First-principles data

ZnHfF6 in Fm-3m, holes by r2SCAN + SOC → thermopower at 600 K for a doping level of 1e+18 cm⁻³ 820 μV/K, thermopower at 600 K for a doping level of 1e+19 cm⁻³ 622 μV/K, thermopower at 600 K for a doping level of 1e+20 cm⁻³ 424 μV/K, thermopower at 600 K for a doping level of 1e+21 cm⁻³ 226 μV/K
Au3NbTe2Se2 in Cmm2, electrons by HSE06 + SOC → thermopower at 600 K for a doping level of 1e+18 cm⁻³ -710 μV/K, thermopower at 600 K for a doping level of 1e+19 cm⁻³ -512 μV/K, thermopower at 600 K for a doping level of 1e+20 cm⁻³ -319 μV/K, thermopower at 600 K for a doping level of 1e+21 cm⁻³ -146 μV/K
CoAuS2 in P63/mmc, electrons by HSE06 + SOC → thermopower at 600 K for a doping level of 1e+18 cm⁻³ -723 μV/K, thermopower at 600 K for a doping level of 1e+19 cm⁻³ -525 μV/K, thermopower at 600 K for a doping level of 1e+20 cm⁻³ -329 μV/K, thermopower at 600 K for a doping level of 1e+21 cm⁻³ -151 μV/K
Ta2La3N5Se2 in I4/mmm, conduction-band electrons by r2SCAN + SOC (remark: The undoped crystal's own electrons and holes change the coefficient by 10 μV/K or more up to 10¹⁸ per cm³ at 600 K and up to 10¹⁹ at 900 K, and the second set's often at heavier doping and lower temperature too. Those values hang on the gap, and on giving electrons and holes the same relaxation time. r2SCAN usually makes a gap too narrow. HSE06 gives these bands a gap of 0.72 eV) → thermopower at 600 K for a doping level of 1e+18 cm⁻³ -232 μV/K, thermopower at 600 K for a doping level of 1e+19 cm⁻³ -243 μV/K, thermopower at 600 K for a doping level of 1e+20 cm⁻³ -79 μV/K, thermopower at 600 K for a doping level of 1e+21 cm⁻³ -65 μV/K
Mg3N2 in R-3c, p-type conduction by HSE06 + SOC → thermopower at 600 K for a doping level of 1e+18 cm⁻³ 697 μV/K, thermopower at 600 K for a doping level of 1e+19 cm⁻³ 500 μV/K, thermopower at 600 K for a doping level of 1e+20 cm⁻³ 309 μV/K, thermopower at 600 K for a doping level of 1e+21 cm⁻³ 158 μV/K
WSeS in P-3m1, conduction-band electrons by r2SCAN + SOC (remark: The undoped crystal's own electrons and holes change the coefficient by 10 μV/K or more up to 10¹⁸ per cm³ at 900 K, and the second set's often at heavier doping and lower temperature too. Those values hang on the gap, and on giving electrons and holes the same relaxation time. r2SCAN usually makes a gap too narrow. HSE06 gives these bands a gap of 1.33 eV) → thermopower at 600 K for a doping level of 1e+18 cm⁻³ -671 μV/K, thermopower at 600 K for a doping level of 1e+19 cm⁻³ -474 μV/K, thermopower at 600 K for a doping level of 1e+20 cm⁻³ -280 μV/K, thermopower at 600 K for a doping level of 1e+21 cm⁻³ -119 μV/K
NaPF6 in Fm-3m, conduction-band electrons by r2SCAN + SOC → thermopower at 600 K for a doping level of 1e+18 cm⁻³ -528 μV/K, thermopower at 600 K for a doping level of 1e+19 cm⁻³ -331 μV/K, thermopower at 600 K for a doping level of 1e+20 cm⁻³ -150 μV/K
BaAs2P in C2/m, conduction-band electrons by r2SCAN + SOC (remark: The undoped crystal's own electrons and holes change the coefficient by 10 μV/K or more up to 10¹⁸ per cm³ at 600 K and up to 10¹⁹ at 900 K, and the second set's often at heavier doping and lower temperature too. Those values hang on the gap, and on giving electrons and holes the same relaxation time. r2SCAN usually makes a gap too narrow. HSE06 gives these bands a gap of 0.91 eV) → thermopower at 600 K for a doping level of 1e+18 cm⁻³ -508 μV/K, thermopower at 600 K for a doping level of 1e+19 cm⁻³ -328 μV/K, thermopower at 600 K for a doping level of 1e+20 cm⁻³ -146 μV/K, thermopower at 600 K for a doping level of 1e+21 cm⁻³ -66 μV/K
AgTaF6 in R-3, holes by r2SCAN + SOC (remark: The holes are so heavy that they may hop rather than move in bands, which the calculation assumes) → thermopower at 600 K for a doping level of 1e+18 cm⁻³ 881 μV/K, thermopower at 600 K for a doping level of 1e+19 cm⁻³ 682 μV/K, thermopower at 600 K for a doping level of 1e+20 cm⁻³ 484 μV/K, thermopower at 600 K for a doping level of 1e+21 cm⁻³ 284 μV/K
Rh4MgCu2S8 in R-3m, p-type conduction by r2SCAN + SOC (remark: The undoped crystal's own electrons and holes change the coefficient by 10 μV/K or more up to 10¹⁸ per cm³ at 300 K, up to 10²⁰ at 600 K and up to 10²¹ at 900 K, and the second set's often at heavier doping and lower temperature too. Those values, of which some even have their sign reversed, hang on the gap, and on giving electrons and holes the same relaxation time. r2SCAN usually makes a gap too narrow. HSE06 gives these bands a gap of 0.98 eV) → thermopower at 600 K for a doping level of 1e+18 cm⁻³ -204 μV/K, thermopower at 600 K for a doping level of 1e+19 cm⁻³ -111 μV/K, thermopower at 600 K for a doping level of 1e+20 cm⁻³ 310 μV/K, thermopower at 600 K for a doping level of 1e+21 cm⁻³ 178 μV/K
Th3P4 in I-43d, holes by r2SCAN + SOC (remark: The undoped crystal's own electrons and holes change the coefficient by 10 μV/K or more up to 10¹⁹ per cm³ at 600 K and up to 10²⁰ at 900 K, and the second set's often at heavier doping and lower temperature too. Those values, of which some even have their sign reversed, hang on the gap, and on giving electrons and holes the same relaxation time. r2SCAN usually makes a gap too narrow. HSE06 gives these bands a gap of 0.55 eV) → thermopower at 600 K for a doping level of 1e+18 cm⁻³ 28 μV/K, thermopower at 600 K for a doping level of 1e+19 cm⁻³ 453 μV/K, thermopower at 600 K for a doping level of 1e+20 cm⁻³ 320 μV/K, thermopower at 600 K for a doping level of 1e+21 cm⁻³ 147 μV/K
K3(B12H12)I in R-3m, holes by r2SCAN + SOC → thermopower at 600 K for a doping level of 1e+18 cm⁻³ 749 μV/K, thermopower at 600 K for a doping level of 1e+19 cm⁻³ 551 μV/K, thermopower at 600 K for a doping level of 1e+20 cm⁻³ 352 μV/K, thermopower at 600 K for a doping level of 1e+21 cm⁻³ 151 μV/K
Sr6ScAlB6O18 in R-3, conduction-band electrons by r2SCAN + SOC (remark: The electrons are so heavy that they may hop rather than move in bands, which the calculation assumes) → thermopower at 600 K for a doping level of 1e+18 cm⁻³ -804 μV/K, thermopower at 600 K for a doping level of 1e+19 cm⁻³ -606 μV/K, thermopower at 600 K for a doping level of 1e+20 cm⁻³ -407 μV/K, thermopower at 600 K for a doping level of 1e+21 cm⁻³ -202 μV/K
K3SbSe4 in R3c, p-type conduction by r2SCAN + SOC → thermopower at 600 K for a doping level of 1e+18 cm⁻³ 685 μV/K, thermopower at 600 K for a doping level of 1e+19 cm⁻³ 487 μV/K, thermopower at 600 K for a doping level of 1e+20 cm⁻³ 294 μV/K, thermopower at 600 K for a doping level of 1e+21 cm⁻³ 121 μV/K
Ga2Ca3Ge4O14 in C2, p-type conduction by r2SCAN + SOC (remark: The holes are so heavy that they may hop rather than move in bands, which the calculation assumes) → thermopower at 600 K for a doping level of 1e+18 cm⁻³ 777 μV/K, thermopower at 600 K for a doping level of 1e+19 cm⁻³ 578 μV/K, thermopower at 600 K for a doping level of 1e+20 cm⁻³ 380 μV/K, thermopower at 600 K for a doping level of 1e+21 cm⁻³ 176 μV/K
CdMgTe2 in Cm, p-type conduction by HSE06 + SOC → thermopower at 600 K for a doping level of 1e+18 cm⁻³ 599 μV/K, thermopower at 600 K for a doping level of 1e+19 cm⁻³ 402 μV/K, thermopower at 600 K for a doping level of 1e+20 cm⁻³ 213 μV/K, thermopower at 600 K for a doping level of 1e+21 cm⁻³ 70 μV/K
VCuO4 in Imma, p-type conduction by r2SCAN + SOC (remark: The undoped crystal's own electrons and holes change the coefficient by 10 μV/K or more up to 10¹⁹ per cm³ at 600 K and up to 10²⁰ at 900 K, and the second set's often at heavier doping and lower temperature too. Those values hang on the gap, and on giving electrons and holes the same relaxation time. r2SCAN usually makes a gap too narrow. HSE06 gives these bands a gap of 1.88 eV) → thermopower at 600 K for a doping level of 1e+18 cm⁻³ 119 μV/K, thermopower at 600 K for a doping level of 1e+19 cm⁻³ 279 μV/K, thermopower at 600 K for a doping level of 1e+20 cm⁻³ 334 μV/K, thermopower at 600 K for a doping level of 1e+21 cm⁻³ 154 μV/K
V2CdO6 in C2/m, conduction-band electrons by HSE06 + SOC → thermopower at 600 K for a doping level of 1e+18 cm⁻³ -791 μV/K, thermopower at 600 K for a doping level of 1e+19 cm⁻³ -592 μV/K, thermopower at 600 K for a doping level of 1e+20 cm⁻³ -394 μV/K, thermopower at 600 K for a doping level of 1e+21 cm⁻³ -198 μV/K
MgAg6F8 in R-3, p-type conduction by HSE06 + SOC (remark: The holes are so heavy that they may hop rather than move in bands, which the calculation assumes) → thermopower at 600 K for a doping level of 1e+18 cm⁻³ 890 μV/K, thermopower at 600 K for a doping level of 1e+19 cm⁻³ 692 μV/K, thermopower at 600 K for a doping level of 1e+20 cm⁻³ 493 μV/K, thermopower at 600 K for a doping level of 1e+21 cm⁻³ 294 μV/K
VCuAg2Te4 in P-42m, p-type conduction by r2SCAN + SOC (remark: The undoped crystal's own electrons and holes change the coefficient by 10 μV/K or more up to 10¹⁸ per cm³ at 600 K and up to 10¹⁹ at 900 K, and the second set's often at heavier doping and lower temperature too. Those values hang on the gap, and on giving electrons and holes the same relaxation time. r2SCAN usually makes a gap too narrow) → thermopower at 600 K for a doping level of 1e+18 cm⁻³ 452 μV/K, thermopower at 600 K for a doping level of 1e+19 cm⁻³ 374 μV/K, thermopower at 600 K for a doping level of 1e+20 cm⁻³ 201 μV/K, thermopower at 600 K for a doping level of 1e+21 cm⁻³ 76 μV/K
NbSrO2N in Ima2, p-type conduction by r2SCAN + SOC (remark: The undoped crystal's own electrons and holes change the coefficient by 10 μV/K or more up to 10¹⁹ per cm³ at 900 K, and the second set's often at heavier doping and lower temperature too. Those values hang on the gap, and on giving electrons and holes the same relaxation time. r2SCAN usually makes a gap too narrow. HSE06 gives these bands a gap of 1.37 eV) → thermopower at 600 K for a doping level of 1e+18 cm⁻³ 651 μV/K, thermopower at 600 K for a doping level of 1e+19 cm⁻³ 455 μV/K, thermopower at 600 K for a doping level of 1e+20 cm⁻³ 258 μV/K, thermopower at 600 K for a doping level of 1e+21 cm⁻³ 79 μV/K
Ag2CaSiTe4 in I-42m, conduction-band electrons by HSE06 + SOC → thermopower at 600 K for a doping level of 1e+18 cm⁻³ -559 μV/K, thermopower at 600 K for a doping level of 1e+19 cm⁻³ -366 μV/K, thermopower at 600 K for a doping level of 1e+20 cm⁻³ -199 μV/K, thermopower at 600 K for a doping level of 1e+21 cm⁻³ -86 μV/K
AuSeO3 in P-1, p-type conduction by HSE06 + SOC → thermopower at 600 K for a doping level of 1e+18 cm⁻³ 732 μV/K, thermopower at 600 K for a doping level of 1e+19 cm⁻³ 534 μV/K, thermopower at 600 K for a doping level of 1e+20 cm⁻³ 336 μV/K, thermopower at 600 K for a doping level of 1e+21 cm⁻³ 144 μV/K
Nb2PdS6 in C2/m, holes by r2SCAN + SOC (remark: The undoped crystal's own electrons and holes change the coefficient by 10 μV/K or more up to 10²⁰ per cm³ at 300 K, up to 10²⁰ at 600 K and up to 10²¹ at 900 K, and the second set's often at heavier doping and lower temperature too. Those values, of which some even have their sign reversed, hang on the overlap, and on giving electrons and holes the same relaxation time. r2SCAN can close a real gap. HSE06 gives these bands a gap of 0.01 eV) → thermopower at 600 K for a doping level of 1e+18 cm⁻³ -21 μV/K, thermopower at 600 K for a doping level of 1e+19 cm⁻³ -21 μV/K, thermopower at 600 K for a doping level of 1e+20 cm⁻³ -19 μV/K, thermopower at 600 K for a doping level of 1e+21 cm⁻³ 11 μV/K